DFT results

formula & space group & theory & result \\
\hline
Pd2CuIn & P4/mmm & MACE-MPA-0 (machine-learned potential) & volume of the conventional unit cell (Z = 1) 63.09 Å³ \\
monoclinic Zr$_6$C$_5$ & C2/m, no. 12 & PBEsol & cell volume V (Z = 2) 306.8 Å³; volume per atom 13.95 Å³ \\
lithium zinc vanadate & R$\bar{3}$ & r2SCAN & volume of the conventional unit cell (hexagonal axes) 1633 Å³; number of formula units Z 18 \\
orthorhombic Pd$_{17}$Se$_2$ & Amm2, no. 38 & r2SCAN & unit cell volume 614.8 Å³; number of formula units Z 2 \\
OsSbP & Pmn21 & r2SCAN & unit cell volume 108.4 Å³; number of atoms in the cell 6 \\
Lu2CN2O2 & P-3m1 & PBEsol & unit cell volume (7 atoms) 90.94 Å³ \\
trigonal AlBPSb & P3m1, no. 156 & r2SCAN & unit cell volume 77.91 Å³; number of formula units Z 1 \\
MgCoMnF6 & C2/m & r²SCAN+U & cell volume (Z = 4) 429.1 Å³ \\
triclinic Ba$_2$CN$_2$BrCl & P1, no. 1 & PET-MAD-S 1.6 (machine-learned potential) & unit cell volume (7 atoms) 181.3 Å³ \\
tetragonal AlFe$_6$Ge & P4/mmm, no. 123 & r2SCAN & unit cell volume (8 atoms) 97.26 Å³ \\
monoclinic C$_4$H$_9$Cl$_2$F$_3$O$_3$PSeSb & P2$_1$/c, no. 14 & r²SCAN+D3(BJ) & volume of the conventional unit cell 1341 Å³; number of atoms in the cell 96; volume per atom 13.97 Å³ \\
monoclinic ScMgRbTe$_3$ & P2$_1$/m, no. 11 & r²SCAN+rVV10 & cell volume 413.5 Å³; number of formula units Z 2; volume per atom 34.46 Å³ \\
rhombohedral Mg$_5$Ti$_2$ & R$\bar{3}$m, no. 166 & r2SCAN & cell volume V (hexagonal axes) 431.9 Å³; number of atoms in the cell 21 \\
trigonal Cd$_2$LiNaSb$_2$ & P3m1, no. 156 & r2SCAN & volume of the unit cell 151.0 Å³; number of formula units Z 1 \\
monoclinic K$_2$Te$_5$ & C2/m, no. 12 & HSE06 & volume of the unit cell 534.7 Å³; number of formula units Z 2 \\
cubic WSi & P2$_1$3, no. 198 & r2SCAN & unit cell volume (Z = 4) 114.6 Å³ \\
hcp Pt & - & HSE06 & unit cell volume 30.50 Å³; number of atoms in the cell 2 \\
cubic Pd$_3$Zr$_3$Sb$_4$ & I$\bar{4}$3d, no. 220 & r2SCAN & unit-cell volume (Z = 4) 836.0 Å³ \\
monoclinic Ti$_2$LuMg$_3$N$_3$O$_3$ & C2/m, no. 12 & HSE06 & conventional cell volume 245.5 Å³; number of atoms in the cell 24 \\
InSiO3 & P-31m & PET-OMAD-S (machine-learned potential) & conventional cell volume (Z = 2) 135.5 Å³ \\
lacunar spinel GaTi$_4$S$_8$ & - & BLYP & conventional cell volume 1081 Å³; number of atoms in the cell 52 \\
tetragonal LiBSe$_2$ & I$\bar{4}$2d, no. 122 & MACE-MPA-0 (machine-learned potential) & conventional cell volume 289.9 Å³; number of formula units Z 4 \\
orthorhombic AuCo$_2$Mn & Pmm2, no. 25 & PBE & unit-cell volume (Z = 1) 53.99 Å³; volume per atom 13.50 Å³ \\
LaRh3Be2 & P6/mmm & r2SCAN & conventional cell volume (Z = 1) 88.02 Å³ \\